DFT results

| Crystal | Symmetry | Case | Functional | Average lattice thermal conductivity at 300 K from the Boltzmann transport equation (machine-learned potential, mass of one element changed) [W/m-K] | κ_L along the highest-κ_L direction with one element's mass modified (BTE, MLIP, 300 K) [W/m-K] | Smallest principal value of the MLIP-based BTE lattice thermal conductivity tensor at 300 K with the mass of one element artificially altered [W/m-K] | κ_lat anisotropy (max/min) at 300 K from the phonon BTE using an ML potential, with mass substitution on one element | Isotopically pure κ_lat at 300 K (orientational average, phonon BTE, machine-learned force field, mass substitution on one element) [W/m-K] | Mean frequency-normalised phonon broadening at 300 K from Boltzmann transport using an ML force field with one element's atomic mass artificially changed [%] |
|---|---|---|---|---|---|---|---|---|---|
| yttrium platinum antimonide | F4̄3m, No. 216 | temperature: 300, mass of: Pt, mass: 58.7 | Boltzmann equation in PET-MAD, on a structure that the potential relaxed and DFT didn't, with Pt's mass set to 58.7 | 7.18 | 7.18 | 7.18 | 1.00 | 7.21 | 1.35 |